First-principles data

formula; symmetry; system; theory; remark; magnetic moment [μ_B/atom]
NaAu₂Sb₂; C2/m, monoclinic; -; r2SCAN+rVV10; -; 0.00
CoRhIr₂; P4mm, tetragonal; -; r2SCAN meta-GGA; -; 0.57
ScCo6Ge6; P6/mmm; -; r2SCAN meta-GGA; the magnetic order is undecided; 0.00
Ba₂Sr₆Ca₃; Immm, orthorhombic; -; r2SCAN meta-GGA; -; 0.03
Rb₃OsO₅; Cmcm, orthorhombic; -; r2SCAN meta-GGA; -; 0.00
Sc₆Ni₂In; Immm, orthorhombic; -; r2SCAN meta-GGA; -; 0.00
GdSn₃; P4/mmm, tetragonal; -; HSE06 hybrid DFT; -; 0.00
TiHf2TaO8; C222; -; DFT (PBEsol); not the ground state; 0.05
Mg₅CBi₂; Pnma, orthorhombic; -; r2SCAN+rVV10; -; 0.00
ZrCu₄Ag; F4̄3m, cubic; -; r2SCAN meta-GGA; -; 0.00
Pd₄ZnAl₃; I4/mmm, tetragonal; -; r2SCAN meta-GGA; -; 0.00
Cd17Br32; R-3m; -; r2SCAN+rVV10; -; 0.00
Sc₂FeCo₃; R3̄m, rhombohedral; -; PBEsol+SOC; -; 0.74
Ag₃GaBr₂F₆; C2/m, monoclinic; -; r2SCAN meta-GGA; -; 0.00
MnPdCu₁₄; Amm2, orthorhombic; -; r2SCAN meta-GGA; -; 0.00
Zn₂Re₂O₉; C2/m, monoclinic; -; r2SCAN meta-GGA; -; 0.00
Fe₂TlTe₃; Cmcm, orthorhombic; spin spiral, turn angle 90°; AM05; -; 0.00
La2YCoBi; P4/mmm; -; r2SCAN+rVV10; -; 0.00
MoInO₄; P2₁/c, monoclinic; -; HSE06 hybrid DFT; -; 0.17
ZnBeTe₂; I4̄2d, tetragonal; -; r2SCAN+rVV10; -; 0.00
NpH2; Fm-3m; +2.4% biaxial strain in the (001) plane, other dimensions held; HSE06 hybrid DFT; not the ground state; 1.20
Fe2Co3Ni2; -; (100) film, about 8 Å thick (on the ordered crystal's own axes), with Ru for the outermost Fe; HSEsol; -; 1.83
LiZr₂RhIrCuSn₂; R3m, rhombohedral; -; r2SCAN+rVV10; -; 0.00
Tl₄CoBr₆; Cc, monoclinic; -; r2SCAN+U+rVV10; -; 0.27